First-principles data

Calculations on monoclinic Ti2NaBrCl8 (P2_1/m) with r2SCAN+U+rVV10, from the elastic constants yield a polycrystalline P-wave velocity V_P of 3.28 km s⁻¹, a polycrystalline transverse sound velocity of 1.82 km s⁻¹ and a Θ_D (elastic) of 205 K.

With r2SCAN, from the elastic constants, we obtain for orthorhombic VZn2N3 (Cmc2_1) a polycrystalline P-wave velocity V_P of 6.94 km s⁻¹, a polycrystalline transverse sound velocity of 3.52 km s⁻¹ and a Θ_D (elastic) of 521 K.